{"formula": "MnTiF6", "sg": "Fm-3m", "case": "-2% uniaxial strain along [111]", "xc": "DFT (PBEsol)", "net magnetic moment [μB per atom]": 0.62}
{"formula": "Co8Zn", "sg": "I4/mmm", "xc": "DFT (r2SCAN)", "net magnetic moment [μB per atom]": 1.59}
{"formula": "Ba2Cu2Ga", "sg": "R-3m", "xc": "r2SCAN+rVV10", "net magnetic moment [μB per atom]": 0.08}
{"formula": "NbVFe", "sg": "Imma", "xc": "DFT (r2SCAN)", "net magnetic moment [μB per atom]": 0.51}
{"formula": "Ba5CuC2O2", "sg": "Cm", "xc": "DFT (r2SCAN)", "remark": "the magnetic order is undecided", "net magnetic moment [μB per atom]": 0.02}
{"formula": "Y4ZnC2S", "sg": "P-6m2", "xc": "DFT (r2SCAN)", "net magnetic moment [μB per atom]": 0.00}
{"formula": "C8H7EuO9S", "sg": "P-1", "xc": "r2SCAN+rVV10", "net magnetic moment [μB per atom]": 0.23}
{"formula": "MnPtNi2", "sg": "C2/m", "xc": "hybrid DFT (HSE06)", "net magnetic moment [μB per atom]": 1.55}
{"formula": "KCo2Cl6", "sg": "C2/c", "xc": "r2SCAN+U+rVV10", "net magnetic moment [μB per atom]": 0.00}
{"formula": "Ti2TaNb8", "case": "(001) film, about 12 Å thick (on the ordered crystal's own axes), with V for the outermost Nb", "xc": "DFT (r2SCAN)", "net magnetic moment [μB per atom]": 0.40}
{"formula": "Na3YPu2S6", "sg": "C2/m", "xc": "DFT (r2SCAN)", "net magnetic moment [μB per atom]": 0.83}
{"formula": "MnNi7", "sg": "Fm-3m", "case": "under 4 GPa", "xc": "DFT (PBEsol)", "net magnetic moment [μB per atom]": 0.96}
{"formula": "BaF3", "sg": "Pmmn", "xc": "DFT (r2SCAN)", "net magnetic moment [μB per atom]": 0.00}
{"formula": "beta-diarsenic tritelluride", "sg": "R-3m", "xc": "rev-vdW-DF2", "net magnetic moment [μB per atom]": 0.00}
{"formula": "V5Mo", "sg": "Cmmm", "xc": "DFT (r2SCAN)", "net magnetic moment [μB per atom]": 0.00}
{"formula": "Rb2KCeBr6", "sg": "P21/c", "xc": "r2SCAN+U", "net magnetic moment [μB per atom]": 0.10}
{"formula": "CuZn2InSe4", "sg": "I-42m", "xc": "hybrid DFT (HSE06)", "net magnetic moment [μB per atom]": 0.00}
{"formula": "Pb3SnTe4", "sg": "P4/mmm", "xc": "DFT (r2SCAN)", "net magnetic moment [μB per atom]": 0.00}
{"formula": "Sc2CoSi2", "sg": "C2/m", "xc": "DFT (r2SCAN)", "remark": "the magnetic order is undecided", "net magnetic moment [μB per atom]": 0.09}
{"formula": "silver pyrotungstate", "sg": "Fd-3m", "xc": "r2SCAN+U", "net magnetic moment [μB per atom]": 0.00}
{"formula": "Ba2PdIrO6", "sg": "I4/m", "xc": "DFT (r2SCAN)", "net magnetic moment [μB per atom]": 0.00}
{"formula": "CaMnCl4", "sg": "I41/a", "xc": "r2SCAN+U+rVV10", "net magnetic moment [μB per atom]": 0.00}
{"formula": "Na2LiCe3S6", "sg": "C2/m", "xc": "DFT (PBEsol)", "net magnetic moment [μB per atom]": 0.25}
{"formula": "Au2TiAl", "sg": "P4/mmm", "xc": "optB88-vdW", "net magnetic moment [μB per atom]": 0.24}
{"formula": "(101) RhCo surface", "sg": "P4/mmm", "case": "film thickness 10.5 Å", "xc": "DFT-LDA", "net magnetic moment [μB per atom]": 1.05}
{"formula": "BaCaLa", "sg": "P4/nmm", "xc": "DFT (r2SCAN)", "net magnetic moment [μB per atom]": 0.00}
{"formula": "Ta7S", "sg": "P4/nmm", "xc": "r2SCAN+D4", "net magnetic moment [μB per atom]": 0.00}
{"formula": "Cr2TeO6", "sg": "P42/mnm", "case": "(100)-layered antiferromagnetic order", "xc": "DFT (r2SCAN)", "net magnetic moment [μB per atom]": 0.00}
{"formula": "Co5Al4Ge", "sg": "P4/mmm", "xc": "r2SCAN+rVV10", "net magnetic moment [μB per atom]": 0.18}
{"formula": "calcium silicon nitride", "sg": "P212121", "xc": "DFT (r2SCAN)", "net magnetic moment [μB per atom]": 0.00}
{"formula": "cesium bismuth double molybdate", "sg": "P2/c", "xc": "DFT (r2SCAN)", "net magnetic moment [μB per atom]": 0.00}
{"formula": "EuMn2P2", "sg": "P-3m1", "xc": "r2SCAN+SOC", "net magnetic moment [μB per atom]": 2.31}